Simulation summary

MACE-MPA-0+D3(BJ) (machine-learned potential) run on Sb3Se3O2 in I4/mmm finished: unit-cell volume (Z = 4) = 668.7 Å³
DFT (PBEsol) run on ThPtGa in P-62m finished: unit-cell volume (Z = 3) = 185.9 Å³, volume per atom = 20.66 Å³